Computed values

Formula  Space group  Case  expt.  Theory  Remark  Result
ordered Sn₀.₅Ge₀.₂₅Si₀.₂₅  P3m1  -  -  PET-OMAD-S (machine-learned potential)  -  elastic constant C44 17.61 GPa; Poisson's ratio (Hill average) 0.327; Vickers hardness (empirical estimate) 3.025 GPa; longitudinal speed of sound in a polycrystal 3.907 km/s; transverse speed of sound in a polycrystal 1.983 km/s; elastic Debye temperature 219.1 K
Td-WTe₂ (001)/scheelite-type HfGeO₄ (112)  -  -  -  r²SCAN+rVV10  -  shortest distance across 2.92 Å; interface dipole -0.90 eV
I  Immm  -  I (Cmce): band gap 1.3 eV  r²SCAN+rVV10  -  computed band gap with spin-orbit coupling 0.00 eV
HfO₂-Al₂O₃ glass (30.7 mol% Al₂O₃, balance HfO₂)  -  -  -  r²SCAN+rVV10  a learned potential made the glass; this method failed its lab check; its conductivities tend to be low  Allen-Feldman thermal conductivity (600 K) 1.09 W/(m K)
SrCuCrS3  Cmcm  -  -  DFT-r2SCAN  -  shear modulus 41.3 GPa; Young's modulus 104 GPa; Poisson ratio 0.26; density 4.44 g/cm³; hydrostatic bulk modulus 71.0 GPa; universal anisotropy index 0.52
TaO₂  I4₁/a  temperature: 300 K  -  DFT-r2SCAN  -  lattice thermal conductivity within one 100 nm grain (a) 4.9 W/(m K); lattice thermal conductivity within one 100 nm grain (b) 4.9 W/(m K); lattice thermal conductivity within one 100 nm grain (c) 7.4 W/(m K)
ordered K₀.₅Li₀.₅BeAs  P3̄m1  -  -  MS0  -  volume 19 Å³/atom
KVO₃  Pbcm  -  -  DFT-r2SCAN  -  electrons per atom (filled shells, K 3p) 6.0; band centre from the valence band top (filled shells, K 3p) -10.93 eV; electrons per atom (filled shells, V 3d) 3.0; band centre from the valence band top (filled shells, V 3d) -2.79 eV; electrons per atom (filled shells, O 2p) 4.8; band centre from the valence band top (filled shells, O 2p) -1.79 eV
FrBiO₂  C2/c  -  -  r²SCAN+rVV10  -  field gradient Vzz (O) 8.25 ×10²¹ V/m²; field gradient's asymmetry (O) 0.42; quadrupole coupling size (O) 5.11 MHz; highest NQR line (O) 1.48 MHz
CaRu₂Si₂  Fddd  -  -  DFT-r2SCAN  -  colour CIELAB (L*) 70; colour CIELAB (a*) 0.00; colour CIELAB (b*) -2; colour CIELAB (C*) 2
BaSr₂O₃  Immm  missing Sr atom, in the growth environment that most promotes this defect  -  r²SCAN with HSE06 band edges  further charges may be stable  formation energy with Fermi level in mid gap 0.34 eV
HfZrTiTe₆  P312  -  -  PET-OMat-S (machine-learned potential)  doubtful: it includes the strain energy of another functional's geometry  formation energy -0.8 eV/atom
La₂YAlC  P4/mmm  -  -  DFT-r2SCAN  metallic, and in good metals electrons carry most of the heat  bulk over shear modulus 1.44; longitudinal sound speed 4.94 km/s; transverse sound speed 2.96 km/s; mean sound speed 3.28 km/s; Debye temperature 326 K; minimum lattice thermal conductivity 0.67 W/(m K)
monoclinic ZrO2  P21/c  Sc on Zr's site next to Ta on Zr's site  -  DFT-HSE06  shallow levels aren't counted  highest stable charge 2 e; lowest stable charge -1 e
CaGeO3  I41/a  -  density 4.44 g/cm³ (garnet)  DFT-r2SCAN  -  energy above hull 0.0 meV/atom; cohesive energy 5.43 eV/atom; density 4.41 g/cm³
rhombohedral MoB₂ (101̄1)/cubic Lu₂O₃ (100)  -  -  -  r²SCAN+rVV10  -  shortest distance across 1.44 Å; interface dipole 0.926 eV